With r²SCAN, we obtain for La3BiO3 (lanthanum bismuth oxide) (C2/c) a cell volume per atom of 25 Å³ per atom.
Calculations on RbLi4NbO5 (rubidium lithium niobium oxide) (P-1) with HSE yield a calculated smallest direct gap of 5.62 eV and a calculated Eg^SOC of 5.56 eV.
With PBEsol+DMFT at 600 K with a fixed double counting, we obtain for NiMo6S8 (nickel molybdenum sulfide) (P-1) (double counting: fixed, bands: pbesol, kelvin: 600) a minimum of the magnetic-ion character at the VBM and at the CBM (DMFT, 0 if gapless or if the gap is set by a wide band) of 0.00 %.
Calculations on intermetallic CaRhZn4 (F-43m) with r²SCAN yield a colour parameter L* of 80, a CIELAB a* (+ red, − green) of 0.00, a b* value of 4 and a CIELAB chroma of 4.
Calculations on RbNa2Si17 (rubidium sodium silicide) (Fd-3m) with r²SCAN yield an ε1 at 633 nm of 7.9 and an absorptive part ε2 of the complex permittivity for 633 nm light of 1.2.
Calculations on a Ni dopant on a Cu site in Cu2Ga2Se3S (C2) with HSE yield a (0/+) thermodynamic transition level above the valence band edge of 0.37 eV and a (0/+) thermodynamic transition level below the conduction band edge of 1.17 eV.
Calculations on HoRh3B2 (holmium rhodium boride) (P6/mmm) with r²SCAN (remark: metallic, and in good metals electrons carry most of the heat) yield an electronic heat conductivity λe at 300 K by the Wiedemann–Franz–Lorenz law of 22 W m-1 K-1, a bulk/shear modulus ratio of 1.99, a vl of 6.01 km/s, a transverse sound velocity of 3.30 km/s, an average speed of sound of 3.68 km/s, a Debye characteristic temperature of 466 K and an amorphous limit of the lattice thermal conductivity of 1.3 W m-1 K-1.
Calculations on intermetallic TmPdGa (Pnma) with r²SCAN yield a C11 of 135 GPa, a C12 of 74.0 GPa, a C13 of 89.6 GPa, a C22 of 185 GPa, a C23 of 98.0 GPa and a C33 of 166 GPa.
With r²SCAN, we obtain for intermetallic NbCoRuIn (F-43m) a Fermi-level DOS projected onto Nb 4d orbitals (per eV per Nb atom) of 0.53, a Fermi-level DOS projected onto Co 3d orbitals (per eV per Co atom) of 0.41, a Fermi-level DOS projected onto Ru 4d orbitals (per eV per Ru atom) of 0.43, a Fermi-level DOS projected onto In 5s orbitals (per eV per In atom) of 0.011 and a Fermi-level DOS projected onto In 5p orbitals (per eV per In atom) of 0.20.
Calculations on C16H15ClN4O2 (P-1) with r²SCAN yield a non-SOC r2SCAN band gap of 2.14 eV.
Calculations on intermetallic La8Au2Zn (C2/m) with r²SCAN yield a maximum ρλ over the transport axes of 27.3 ×10⁻¹⁶ Ω m².
With r²SCAN, we obtain for Sc2Se3 (R-3c) an energy above the convex hull of 46 meV/atom, an E_coh of 5.05 eV per atom and a ρ of 4.47 g cm⁻³. Measurements on Sc2Se3 (Fddd) find a cohesive energy of 4.91 eV per atom (heats of formation). Measurements on Sc2Se3 (Sc2S3 type, orthorhombic, Fddd) find a density of 4.55 g/cm³ (298 K).